Computed values

We ran r²SCAN on Al8VMo3N16H8 (P63/mmc, #194) and found that its surface energy of the most stable facet and termination is 0.06 J/m2.